r²SCAN predicts that BaGa₆ (Cmmm, No. 65) has a volumetric mass density of 6.15 g/cm3, a formation energy ΔE_cp relative to the most competing phases of 82 meV/atom, an energy of cohesion of 3.01 eV per atom and a DOS at the Fermi level of 0.38 per eV per atom.
r²SCAN predicts that tetragonal SrC2 (I4/mmm) has a volumetric mass density of 3.231 g/cm3, an average distance from each atom to its closest neighbor of 1.763 angstrom, a lattice parameter along the a axis of 4.104 angstrom, a c-axis length of 6.812 angstrom and a mean distance between the strontium site and the 10 closest atoms of 2.931 angstrom. Experiment gives it a density of 3.2 g/cm³ (tetragonal) and a = 4.11, c = 6.68 Å (tetragonal).
r2SCAN+rVV10 predicts that Cs₄Au₃F (I-4m2, No. 119) has a volumetric mass density of 6.56 g/cm3, a formation energy ΔE_cp relative to the most competing phases of 42 meV/atom and an energy of cohesion of 2.85 eV per atom.
r2SCAN+U gives CdMn₄O₅ (R-3m, No. 166) a volumetric mass density of 6.02 g/cm3 and a formation energy ΔE_cp relative to the most competing phases of 10 meV/atom.
r²SCAN gives WOsPt (Pnma) a volumetric mass density of 21.01 g/cm3, a formation energy ΔE_cp relative to the most competing phases of 136 meV/atom, an energy of cohesion of 7.32 eV per atom and a DOS at the Fermi level of 0.80 per eV per atom.
r²SCAN gives niobium(IV) oxide (NbO₂) (I4₁/a, No. 88) a volumetric mass density of 5.90 g/cm3, a formation energy ΔE_cp relative to the most competing phases of -23 meV/atom and an energy of cohesion of 6.83 eV per atom. In the lab, NbO2 (tetragonal, I41/a) shows a density of 5.9 g/cm³ (theoretical density) and a cohesive energy of 6.9272 eV per atom (0 K).
r²SCAN predicts that KFe₂P₂ (I4/mmm, No. 139) (non-spin-polarized) has a volumetric mass density of 3.95 g/cm3, an energy of cohesion of 3.79 eV per atom and a DOS at the Fermi level of 0.70 per eV per atom.
r²SCAN gives LiAlSnO₄ (Imma, No. 74) a volumetric mass density of 4.98 g/cm3 and an energy of cohesion of 5.22 eV per atom.
GGA-PBEsol gives Nb₃V (Fm-3m, No. 225) a volumetric mass density of 8.343 g/cm3, an average distance from each atom to its closest neighbor of 2.772 angstrom, a lattice parameter along the a axis of 6.403 angstrom, a mean bond length at the V site for 8-fold coordination of 2.772 angstrom and a mean bond length at the Nb site for 8-fold coordination of 2.772 angstrom.
r2SCAN+rVV10 predicts that YBiCl6 (P-6) has a volumetric mass density of 4.37 g/cm3, a formation energy ΔE_cp relative to the most competing phases of 4 meV/atom and an energy of cohesion of 3.80 eV per atom.
DFT-LDA gives Sc₂AlInN₄ (Pmm2, No. 25) a volumetric mass density of 5.630 g/cm3, an average distance from each atom to its closest neighbor of 2.149 angstrom, a lattice parameter along the a axis of 3.110 angstrom, a b of 4.428 angstrom, a c-axis length of 6.162 angstrom and a mean bond length at the In site for 6-fold coordination of 2.228 angstrom.
r²SCAN predicts that TlBAs₂ (I-42d, No. 122) has a volumetric mass density of 7.41 g/cm3, a formation energy ΔE_cp relative to the most competing phases of 230 meV/atom and an energy of cohesion of 3.35 eV per atom.
r²SCAN predicts that Cs₃Cu₂O₃ (I4/mmm, No. 139) has a volumetric mass density of 4.69 g/cm3, a formation energy ΔE_cp relative to the most competing phases of 53 meV/atom, an energy of cohesion of 3.37 eV per atom and a DOS at the Fermi level of 0.50 per eV per atom.
r²SCAN gives U₄PdGa₁₂ (Im-3m, No. 229) a volumetric mass density of 9.84 g/cm3, a formation energy ΔE_cp relative to the most competing phases of -48 meV/atom, an energy of cohesion of 4.01 eV per atom and a DOS at the Fermi level of 0.34 per eV per atom.
r²SCAN predicts that CaGa2Bi2 (R-3m) has a volumetric mass density of 6.62 g/cm3, a formation energy ΔE_cp relative to the most competing phases of 26 meV/atom, an energy of cohesion of 2.84 eV per atom and a DOS at the Fermi level of 0.05 per eV per atom.
GGA-PBE gives beta-MoGe2 (I4/mmm) a volumetric mass density of 8.68 g/cm3, a formation energy ΔE_cp relative to the most competing phases of -73 meV/atom, an energy of cohesion of 4.73 eV per atom and a DOS at the Fermi level of 0.24 per eV per atom. In experiments on it, the density is 8.91 g/cm³ (β, MoSi2 type, calculated from X-ray cell).